First-principles data

CsHS (P21/m) was studied in r2SCAN+D4, where its min. optical phonon freq. at Γ (imag. as negative) equals 21.18 cm^-1, its average ε∞ equals 2.722 and its n_avg (long-wavelength limit, mean over directions) equals 1.650. D022 TaAl₃ was studied in DFT-r2SCAN, where its rate of change of the top mode's frequency with pressure equals 4.0 cm-1/GPa, its Grüneisen parameter γi of the highest-wavenumber mode equals 1.56, its minimum mode Grüneisen parameter for frequencies at or above 50 cm-1 equals 1.5 and its bulk modulus (K) equals 143 GPa. La₃Zn₄Sn₂ (C2/m, No. 12) was studied in DFT-r2SCAN, where its reflectivity at 450 nm equals 44 %, its reflectivity at 550 nm equals 51 %, its reflectivity at 633 nm equals 51 % and its reflectivity at 650 nm equals 51 %. Within DFT-r2SCAN, Ag2Ga2TeS3 (C2) is found to have an energy separation between the two highest valence bands of 0.13 eV. Y₃AsTe₂ (P3̄m1, No. 164) (+1.5% (0001) biaxial strain, out-of-plane dimension fixed) was studied in PET-OMat-S (machine-learned potential), where its min. optical phonon freq. at Γ (imag. as negative) equals 66.20 cm^-1. Within HSE06 with spin–orbit coupling, Ba₄SbPO (I4mm, No. 107) is found to have an intrinsic σ/τ at 600 K of 9e-05 ×10¹⁸ per Ω m s and an intrinsic σ/τ at 900 K of 0.0052 ×10¹⁸ per Ω m s. zircon GdVO₄ was studied in DFT-HSE06, where its computed minimum direct energy gap equals 4.52 eV. Li₂BaV₂O₇ (R32, No. 155) was studied in DFT-r2SCAN, where its effective hole mass parallel to the ab plane equals 9.3 m_e and its hole effective mass along the c axis equals 5.8 m_e. Within DFT-r2SCAN, CeCo4B4-type HoRh₄B₄ is found to have an elastic stiffness constant C11 of 442 GPa, an elastic stiffness constant C12 of 144 GPa, an elastic stiffness constant C13 of 155 GPa, an elastic stiffness constant C33 of 426 GPa, an elastic stiffness constant C44 of 75.1 GPa and an elastic stiffness constant C66 of 97.0 GPa. Within r2SCAN+rVV10 shifted to the HSE06 gap, HfSnS₄ (C2/m, No. 12) is found to have a long-wavelength index of refraction of 2.75, an ion-clamped dielectric constant of 7.57, a refractive index at a wavelength of 589 nm of 3.20, a birefringence Δn at long wavelengths of 0.383, a Δn at 589 nm of 0.876 and a direct absorption edge (α = 1 μm⁻¹) of 1.87 eV. HfV₂C (P4/nmm, No. 129) was studied in DFT-r2SCAN, where its computed E_gap equals 0.00 eV. Within PET-OMat-S (machine-learned potential), Rb₂Au₆SnPb (R3m, No. 160) is found to have a single-crystal elastic constant C11 of 68.97 GPa, a single-crystal elastic constant C12 of 44.35 GPa, a single-crystal elastic constant C13 of 20.89 GPa, a single-crystal elastic constant C33 of 28.03 GPa and a single-crystal elastic constant C44 of -0.42 GPa. Gd2Si2O7 (P21/c) was studied in DFT-r2SCAN, where its computed E_gap equals 4.92 eV. BaRh2GeAs (I4mm) (+3% biaxial strain in the (001) plane, other dimensions held) was studied in DFT-HSE06, where its min. optical phonon freq. at Γ (imag. as negative) equals 67.52 cm^-1. ε-InSe (P6̄m2, No. 187) (biaxially strained by -1.2% in the (0001) plane) was studied in r2SCAN+D3(BJ), where its average volume per atom equals 29.1 Å³ per atom. Within PBE0, the Y_Zr–Y_Zr center in monoclinic ZrO₂ (remark: the host may rearrange around Y_Zr–Y_Zr(+2); the host may rearrange around Y_Zr–Y_Zr(+1)) is found to have a (+2/+1) level relative to the valence band maximum of 0.65 eV. Within DFT-HSE06, C₃₀H₂₈O₄S₄ (P1̄, No. 2) is found to have a computed minimum direct energy gap of 3.94 eV and a computed E_gap with SO coupling of 3.91 eV. RbErO₂ (R3̄m, No. 166) (calculated at 600 K) was studied in DFT-r2SCAN, where its lattice contribution to the thermal conductivity equals 3.9 W m⁻¹ K⁻¹, its isotope-pure lattice thermal conductivity (LTC) equals 3.9 W m⁻¹ K⁻¹, its κL at 100 nm grain size equals 3.3 W m⁻¹ K⁻¹, its thermal diffusivity due to phonons equals 1.6 mm²/s, its CV/V equals 2.41 MJ/(m³ K) and its heat-capacity-weighted relative anharmonic linewidth (% of phonon frequency) equals 4.1. Within DFT-r2SCAN, NiRh₂Ir (I4/mmm, No. 139) is found to have an average interband dielectric loss factor ε″ over the 800–2500 nm band of 114. Within r2SCAN+rVV10 with HSE06 band edges, Fm-3m Rb2SnCl6(111) on I41/amd CaCrO4(100) is found to have a valence-band edge of Rb₂SnCl₆ above that of CaCrO₄ of 0.13 eV and a conduction-band edge of Rb₂SnCl₆ above that of CaCrO₄ of 0.34 eV. Na3ReBr2Cl6 (C2/m) was studied in r2SCAN+rVV10, where its magnetic moment equals 0.17 Bohr magnetons per atom. Within OFR2, MnFe₃ (P6₃/mmc, No. 194) (remark: doubtful) is found to have an average volume per atom of 9.9 Å³ per atom. Within r2SCAN+rVV10, C₆H₁₃InO₃ (P1, No. 1) is found to have a ΔE_hull of 198 meV atom⁻¹, a crystal binding energy relative to isolated atoms of 4.19 eV/atom and a density of 1.88 g/cc. Within DFT (LDA), GaAlNAs (P3m1, No. 156) is found to have a mean density of states in a window of roughly ±0.2 eV centred on EF of 0.072 states/eV per atom. RhPd5 (P4/mmm) was studied in r2SCAN with spin–orbit coupling, where its μ₀M_spin equals 0.45 T. Zr₂Co₂In (P4/mbm, No. 127) was studied in r2SCAN with spin–orbit coupling, where its Co orbital moment for magnetization along the c axis equals 0.056 μ_B and its orbital moment of Co for a-axis magnetisation equals 0.060 μ_B. SrVO3 (Cmcm) was studied in r2SCAN+U, where its distance between the nearest vanadium and oxygen atoms equals 1.67 Å and its distance between the nearest strontium and oxygen atoms equals 2.42 Å. Within r2SCAN+U, NaMnNpBr6 (P-31c) is found to have a heat of formation of -1.67 eV/atom. Within DFT-HSE06, In₄Ni₄BiSb₃ (P4̄3m, No. 215) is found to have a mean density of states in a window of roughly ±0.4 eV centred on EF of 0.339 states/eV per atom. Within DFT-r2SCAN, Ge₇S₆Se (R3̄, No. 148) is found to have a density of 4.466 g/cc, an average nearest-neighbor distance of 2.542 Å, a cell parameter a of 10.24 Å, a cell parameter along the c axis of 9.568 Å and a mean distance d_avg of the 6 nearest atoms from the Ge site of 2.751 Å. Sc2ZrIr (Cmcm) was studied in DFT-r2SCAN, where its elastic stiffness constant C44 equals 11.0 GPa, its elastic stiffness constant C55 equals 48.5 GPa and its elastic stiffness constant C66 equals 46.9 GPa. Within DFT-r2SCAN, CdZn₂(PO₄)₂ (P1̄, No. 2) is found to have an electron band mass of 0.45 m_e.